Simulation summary

compound; space group; case; method; remark; result
Mg5Ni2Ga12; Cmmm; -; r²SCAN; -; "colour CIELAB (L*) 88; colour CIELAB (a*) 0.00; colour CIELAB (b*) 1; colour CIELAB (C*) 1"
Pt(111)/YAlO3(100) junction; -; -; r²SCAN+rVV10; -; "shortest distance across 2.07 Å; interface dipole 1.37 eV"
Nd2Al3Ge4; Cmce; -; r²SCAN; -; "nearest neighbours (Al–Ge) 2.52 Å; nearest neighbours (Nd–Ge) 3.10 Å"
IrTe5; C2/m; -; r²SCAN+rVV10; -; states at the Fermi level 0.49 per eV per atom
Ta5NbAs3P3; P3m1; neutral As vacancy (site 2 of 3), supercell of 36 atoms; r²SCAN; -; "mean outward shift of the defect site's first shell of neighbours -0.030 Å; largest shift of a host atom 0.044 Å"
CsReO4; P213; -; PBE0; -; "electronic permittivity 2.25; lowest optical vibration at Γ -17 cm⁻¹; highest vibration at Γ, with the longitudinal shift 1036 cm⁻¹"
ScRhZn2; I4/mmm; -; r²SCAN; -; states at the Fermi level 0.30 per eV per atom
Ca3AlO; Pm-3m; Zn substituting for Ca, 1 in 24; LDA; doubtful: it includes the strain energy of another functional's geometry; substitution energy 2.12 eV